{"formula": "cubic LiDyPd6O8", "sg": "Pm-3", "xc": "r²SCAN", "volume of the conventional unit cell (Z = 1) [Å³]": 188.5}
{"formula": "rhombohedral MnSn(BO3)2", "sg": "R-3", "xc": "r2SCAN+U", "volume of the conventional unit cell (hexagonal axes, Z = 3) [Å³]": 303.9, "volume per atom [Å³]": 10.13}
{"formula": "orthorhombic CaRu2Ga3", "sg": "Cmcm", "xc": "r²SCAN", "volume of the conventional unit cell (Z = 4) [Å³]": 433.0}
{"formula": "monoclinic Ni3In3Sn2", "sg": "Pm", "xc": "r²SCAN", "volume of the conventional unit cell (8 atoms) [Å³]": 151.1}
{"formula": "trigonal Hf2Hg2O", "sg": "P-3m1", "xc": "r²SCAN", "volume of the conventional unit cell [Å³]": 88.50, "number of formula units Z": 1}
{"formula": "rhombohedral CdHg2Zn2O5", "sg": "R3m", "xc": "r²SCAN", "volume of the conventional unit cell (hexagonal axes) [Å³]": 439.9, "number of atoms in the cell": 30}
{"formula": "hexagonal Mg2NbB6", "sg": "P6/mmm", "xc": "r²SCAN", "volume of the conventional unit cell [Å³]": 84.96, "number of formula units Z": 1}
{"formula": "R-Nb2O5", "sg": "C2/m", "xc": "r2SCAN0", "volume of the conventional unit cell (14 atoms) [Å³]": 192.4}
{"formula": "rhombohedral Mg3In2N", "sg": "R-3m", "xc": "r²SCAN", "volume of the conventional unit cell (hexagonal axes) [Å³]": 338.4, "number of formula units Z": 3}
{"formula": "tetragonal AgCuCdSiS4", "sg": "I-4", "xc": "r²SCAN", "volume of the conventional unit cell (16 atoms) [Å³]": 329.0, "volume per atom [Å³]": 20.56}
{"formula": "Pb3GeSi10", "sg": "R3m", "xc": "GGA-PBEsol", "volume of the conventional unit cell (hexagonal axes, Z = 3) [Å³]": 1001}
{"formula": "triclinic BeCd4SeS4", "sg": "P1", "xc": "GGA-PBEsol", "volume of the conventional unit cell [Å³]": 227.8, "number of formula units Z": 1}
{"formula": "tetragonal Sm4Ni6Si6I", "sg": "P-4m2", "xc": "r²SCAN", "volume of the conventional unit cell (17 atoms) [Å³]": 308.7, "volume per atom [Å³]": 18.16}
{"formula": "rhombohedral Rb2K2HgP2", "sg": "R-3m", "xc": "r²SCAN", "volume of the conventional unit cell (hexagonal axes) [Å³]": 797.9, "number of formula units Z": 3}
{"formula": "tetragonal tantalum arsenide", "sg": "I4_1md", "xc": "HSE", "volume of the conventional unit cell (8 atoms) [Å³]": 137.5}
{"formula": "orthorhombic PtLi3", "sg": "Pmmm", "xc": "MACE-MPA-0 (machine-learned potential)", "volume of the conventional unit cell [Å³]": 59.68, "number of atoms in the cell": 4, "volume per atom [Å³]": 14.92}
{"formula": "Y2OIBr", "sg": "C2/m", "xc": "rev-vdW-DF2", "volume of the conventional unit cell (20 atoms) [Å³]": 543.9}
{"formula": "CdPdO2", "sg": "P4/mmm", "xc": "MACE-MPA-0 (machine-learned potential)", "volume of the conventional unit cell [Å³]": 50.54, "number of atoms in the cell": 4, "volume per atom [Å³]": 12.63}
{"formula": "Ca2HfNbO6", "sg": "P4/mmm", "xc": "GGA-PBEsol", "volume of the conventional unit cell [Å³]": 130.1, "number of formula units Z": 1}
{"formula": "Ba2PdGe", "sg": "R3m", "xc": "GGA-PBEsol", "volume of the conventional unit cell (hexagonal axes) [Å³]": 449.6, "number of formula units Z": 3}
{"formula": "TlAsS2", "sg": "P21/c", "xc": "vdW-DF2", "volume of the conventional unit cell [Å³]": 983.7, "number of formula units Z": 8}
{"formula": "tetragonal HfIn2Ga", "sg": "I-4m2", "xc": "GGA-PBEsol", "volume of the conventional unit cell (Z = 2) [Å³]": 159.9}
{"formula": "Cd2SSe", "sg": "Pmn21", "xc": "DFT-LDA", "volume of the conventional unit cell [Å³]": 202.4, "number of formula units Z": 2, "volume per atom [Å³]": 25.30}
{"formula": "tetragonal TiCuAl6", "sg": "P4/mmm", "xc": "rMS-RPBEl", "volume of the conventional unit cell (8 atoms) [Å³]": 124.2, "volume per atom [Å³]": 15.52}
{"formula": "orthorhombic TlCuS", "sg": "Pnma", "xc": "r²SCAN", "volume of the conventional unit cell [Å³]": 257.0, "number of formula units Z": 4, "volume per atom [Å³]": 21.42}
{"formula": "cubic LiPd2Te", "sg": "Fm-3m", "xc": "r²SCAN", "volume of the conventional unit cell [Å³]": 262.7, "number of formula units Z": 4}
{"formula": "tetragonal Cu3BS4", "sg": "I-42m", "xc": "DFT-LDA", "volume of the conventional unit cell (Z = 2) [Å³]": 240.4}
{"formula": "tetragonal Mg2Co3Pd3C2", "sg": "P-4m2", "xc": "GGA-PBEsol", "volume of the conventional unit cell (10 atoms) [Å³]": 121.2}
{"formula": "trigonal Al3PSb2", "sg": "P3m1", "xc": "PET-OMat-S (machine-learned potential)", "volume of the conventional unit cell (Z = 1) [Å³]": 161.5}
{"formula": "rhombohedral Al4BSb5", "sg": "R3m", "xc": "PET-MAD-S 1.6 (machine-learned potential)", "volume of the conventional unit cell (hexagonal axes) [Å³]": 817.2, "number of formula units Z": 3}
{"formula": "trigonal TaSiC2", "sg": "P3m1", "xc": "GGA-PBEsol", "volume of the conventional unit cell [Å³]": 194.2, "number of formula units Z": 4}
{"formula": "hexagonal TiTc4OsN2", "sg": "P-6m2", "xc": "r²SCAN", "volume of the conventional unit cell (8 atoms) [Å³]": 94.96}